BaAu2SiSe3S (P1) | HSE06 with spin–orbit coupling | thermopower S (undoped, T = 900 K) -156 μV/K
Fe4SiGe3 (No. 8), spins ferromagnetic | r²SCAN | total magnetic moment per atom 1.0 μ_B/atom
Ba2SrIn2As4 (C2/m), +0.8% biaxial strain in the (001) plane | HSE06 | average volume per atom 31 Å³/atom
IrCo2Al3 (No. 123) | PBEsol+SOC | density of states within about 0.4 eV of the Fermi energy 0.401 states/eV per atom | max. atomic spin moment ms 0.176 μB | maximum magnitude of the site-projected orbital moment 0.009 μB
VMoB2 (Amm2) | r²SCAN | unscreened Drude ħω_p 5.57 eV | minimum unscreened plasma energy over polarizations 4.86 eV | LSPR quality factor −ε′/ε″ (λ = 633 nm) 0.03 | solar absorptivity of the opaque material 40 % | daylight transmittance of a 10 nm film 23 % | hyperbolic bandwidth 0.00 eV
ZrCuAu (No. 187) | r²SCAN | spectral reflectance R(λ) at 450 nm 56 % | spectral reflectance R(λ) at 550 nm 60 % | spectral reflectance R(λ) at 633 nm 58 % | spectral reflectance R(λ) at 650 nm 59 %
Ag2CuCdCl6 (No. 1) | r²SCAN | energy separation to the next valence band of the same spin 0.01 eV
MgZn3Sb3 (R-3) | r²SCAN | shear modulus of elasticity 16.1 GPa | E 42.8 GPa | Poisson coefficient 0.33 | density ρ 5.70 g/cm^3 | bulk modulus 41.0 GPa | Ranganathan–Ostoja-Starzewski anisotropy index 0.47
Cs(NH3)NH2 (No. 62), substitutional barium impurity at the cesium site (BaCs), in equilibrium with the phases into which the crystal would decompose | r²SCAN with HSE06 band edges (remark: further charges may be stable) | defect formation energy ΔHD,q (q = +1, EF = EV) -2.00 eV | defect formation energy ΔHD,q (q = 0, EF = EV) 1.81 eV
Ba3SiF (No. 12) | r²SCAN+rVV10 | N_5d(EF) of Ba in states/(eV·Ba atom) 0.40 | N_3p(EF) of Si in states/(eV·Si atom) 0.13 | N_2p(EF) of F in states/(eV·F atom) 0.012
lithium tetrahydroborate (No. 62), p-type transport | r²SCAN with spin–orbit coupling | maximum PF/τ at 300 K 19 ×10¹⁰ W/(m K² s) | maximum PF/τ at 600 K 41 ×10¹⁰ W/(m K² s) | maximum PF/τ at 900 K 51 ×10¹⁰ W/(m K² s)
ZrO2 (P42/nmc), Ru on Zr's site | HSE06 (remark: further charges may be stable) | 0–0 transition energy for electron capture starting from charge state 0 2.88 eV | Franck–Condon shift for electron capture at charge 0 1.36 eV | ⟨ħω⟩ (e⁻ capture, initial q = 0) 62 meV | lower bound on the electron–phonon coupling strength (Huang–Rhys S) for electron capture at defect charge 0 21.9 | classical barrier for electron capture by multiphonon emission at a center of charge 0 0.43 eV | emission peak energy for radiative electron capture in charge state 0 1.53 eV